Computed values

formula & space group & method & remark & result \\
\hline
Cs$_{4}$Sc$_{3}$PaSe$_{8}$ & R$\bar{3}$m & r2SCAN+rVV10 & - & conventional cell volume (hexagonal axes, Z = 3) 1428 Å³ \\
GeH$_{2}$Br$_{2}$ & C2/m & LDA & doubtful: it relaxed to a cell whose proportions differ from the given one's by over 8% & conventional cell volume 209.3 Å³; number of atoms in the cell 10 \\
rock-salt CsF & Fm$\bar{3}$m & LDA & - & unit cell volume 196.8 Å³; number of formula units Z 4; volume per atom 24.59 Å³ \\
CsRbPdH4 & Pmmm & WC & - & cell volume V (Z = 1) 152.8 Å³ \\
ordered Hf$_{0.5}$Ti$_{1.5}$Cu & P4mm & r²SCAN & - & conventional cell volume 96.13 Å³; number of atoms in the cell 6; volume per atom 16.02 Å³ \\
ordered RuGa$_{0.25}$Al$_{0.75}$ & Pmmm & r²SCAN & - & cell volume 106.5 Å³; number of atoms in the cell 8 \\
Nb2BC & Cmcm & r²SCAN & - & unit-cell volume (Z = 4) 184.2 Å³ \\
PdSeS & Pca2$_{1}$ & r²SCAN & - & conventional cell volume (12 atoms) 259.4 Å³ \\
Pb$_{3}$MgSe$_{4}$ & R$\bar{3}$m & GFN1-xTB (tight binding) & - & volume of the conventional unit cell (hexagonal axes) 587.7 Å³; number of atoms in the cell 24; volume per atom 24.49 Å³ \\
Na$_{2}$RuTaO$_{6}$ & R3 & r²SCAN & - & unit cell volume (hexagonal axes, Z = 3) 375.3 Å³ \\
RuIrCuZn & F$\bar{4}$3m & r²SCAN & - & volume of the conventional unit cell (Z = 4) 215.0 Å³ \\
fcc Ni & - & r2SCAN+rVV10 & - & unit cell volume (4 atoms) 41.79 Å³ \\
TaIr$_{2}$Zn & Pmmm & r²SCAN & - & unit cell volume (4 atoms) 59.32 Å³ \\
Ca$_{2}$SO & P4/mmm & PBEsol & - & unit cell volume (4 atoms) 73.64 Å³ \\
NiCuAl$_{3}$ & P3m1 & r²SCAN & - & conventional cell volume 69.95 Å³; number of atoms in the cell 5 \\
Ga$_{3}$AsSb$_{2}$ & F222 & HSE06 & - & unit cell volume 522.6 Å³; number of atoms in the cell 24; volume per atom 21.77 Å³ \\
Sn$_{2}$ZrSeTe$_{5}$ & P3m1 & r2SCAN+D3(BJ) & - & cell volume V (9 atoms) 279.1 Å³ \\
LiBa$_{4}$GaSb$_{4}$ & Pban & r2SCAN+rVV10 & - & cell volume (Z = 2) 719.8 Å³ \\
Li$_{3}$UO$_{4}$ & Cmmm & PBEsol & - & volume of the unit cell 174.2 Å³; number of formula units Z 2 \\
BiSbO$_{4}$ & P$\bar{4}$m2 & optB88-vdW & - & unit cell volume 82.05 Å³; number of atoms in the cell 6 \\
Mn$_{3}$Al & Fm$\bar{3}$m & r²SCAN & - & unit-cell volume (16 atoms) 235.2 Å³ \\
Pb$_{2}$SnTiO$_{6}$ & I4mm & rSCAN & - & volume of the conventional unit cell 258.0 Å³; number of formula units Z 2 \\
Au$_{4}$InSb$_{3}$ & Cm & PET-OMat-S (machine-learned potential) & - & conventional cell volume 366.3 Å³; number of formula units Z 2 \\
Ba3La & P4/mmm & LDA & - & unit cell volume 186.0 Å³; number of formula units Z 1 \\
MgHgZn$_{3}$Te$_{5}$ & R3m & PET-MAD-S 1.6 (machine-learned potential) & - & unit cell volume (hexagonal axes, 30 atoms) 925.7 Å³ \\
orthorhombic BaBr$_{2}$ & - & LDA & - & cell volume V (12 atoms) 378.1 Å³; volume per atom 31.51 Å³ \\
SrMg$_{2}$(AsO$_{4}$)$_{2}$ & P$\bar{1}$ & r²SCAN & - & cell volume 333.8 Å³; number of formula units Z 2 \\
Mo$_{2}$Ru$_{7}$Co$_{3}$ & Pm & SevenNet-0 (machine-learned potential) & - & unit cell volume 162.4 Å³; number of formula units Z 1 \\
Cu$_{2}$SiTe$_{3}$ & Cc & MACE-MPA-0 (machine-learned potential) & - & cell volume 642.6 Å³; number of atoms in the cell 24; volume per atom 26.78 Å³ \\
stannite Cu$_{2}$HgSiTe$_{4}$ & I$\bar{4}$2m & PBE+D3 & - & conventional cell volume (16 atoms) 449.4 Å³; volume per atom 28.09 Å³ \\
Mo$_{2}$AlRh & I4/mmm & MACE-MPA-0 (machine-learned potential) & - & unit-cell volume (Z = 2) 117.9 Å³; volume per atom 14.74 Å³ \\
Ti3TaIn2C2 & P3m1 & MACE-MPA-0 (machine-learned potential) & - & cell volume (8 atoms) 123.5 Å³ \\